Simulation summary

LaRuSi3 (space group I4mm) by PBEsol, quasi-harmonic to first order, at constant pressure → molar heat capacity C_p at 300 K using the PBEsol functional 114.5 J/(mol K)
DyTaOs2 (space group Fm-3m) by PBEsol, quasi-harmonic to first order, at constant pressure → molar heat capacity C_p at 300 K using the PBEsol functional 97.6 J/(mol K)
C15 LaNi2 by PBEsol, quasi-harmonic to first order, at constant pressure, with the electrons' part, if any → molar heat capacity C_p at 300 K using the PBEsol functional 75.0 J/(mol K); vs experiment: LaNi2 (phase not stated): heat capacity = 77.06 J/(mol K) (298.15 K)
Zr5CSb3 (space group P63/mcm) by PBEsol, quasi-harmonic to first order, at constant pressure, with the electrons' part, if any → molar heat capacity C_p at 300 K using the PBEsol functional 212.4 J/(mol K)
ThUPdPt5 (space group P4/mmm) by PBEsol, quasi-harmonic to first order, at constant pressure, with the electrons' part, if any → molar heat capacity C_p at 300 K using the PBEsol functional 205.6 J/(mol K)
Ta4N5 (space group I4/m) by PBEsol, quasi-harmonic to first order, at constant pressure, with the electrons' part, if any → molar heat capacity C_p at 300 K using the PBEsol functional 170.1 J/(mol K)
BaSnS2 (space group P21/c) by PBEsol, quasi-harmonic to first order, at constant pressure, with the electrons' part, if any → molar heat capacity C_p at 300 K using the PBEsol functional 96.4 J/(mol K)
NaTlBi2 (space group P4/mmm) by PBEsol, quasi-harmonic to first order, at constant pressure → molar heat capacity C_p at 300 K using the PBEsol functional 106.4 J/(mol K)
In2Ti3TeO12 (space group C2) by PBEsol, quasi-harmonic to first order, at constant pressure → molar heat capacity C_p at 300 K using the PBEsol functional 338 J/(mol K)
Ba2HgBi (space group Fm-3m) by PBEsol, quasi-harmonic to first order, at constant pressure, with the electrons' part, if any → molar heat capacity C_p at 300 K using the PBEsol functional 104.4 J/(mol K)
La3LuO (space group Pm-3m) by PBEsol, quasi-harmonic to first order, at constant pressure, with the electrons' part, if any → molar heat capacity C_p at 300 K using the PBEsol functional 123.5 J/(mol K)
Y3Os (space group Pnma) by PBEsol, quasi-harmonic to first order, at constant pressure, with the electrons' part, if any → molar heat capacity C_p at 300 K using the PBEsol functional 100.0 J/(mol K)
skutterudite IrP3 (space group Im-3) by PBEsol, quasi-harmonic to first order, at constant pressure, with the electrons' part, if any → molar heat capacity C_p at 300 K using the PBEsol functional 82.0 J/(mol K)
Hf2Zr3Si5 (space group Cmcm) by PBEsol, quasi-harmonic to first order, at constant pressure, with the electrons' part, if any → molar heat capacity C_p at 300 K using the PBEsol functional 223 J/(mol K)
Zn3NbN4 (space group P-43m) by PBEsol, quasi-harmonic to first order, at constant pressure, with the electrons' part, if any → molar heat capacity C_p at 300 K using the PBEsol functional 161.6 J/(mol K)
AuAl8 (space group Cmmm) by PBEsol, quasi-harmonic to first order, at constant pressure, with the electrons' part, if any → molar heat capacity C_p at 300 K using the PBEsol functional 215.1 J/(mol K)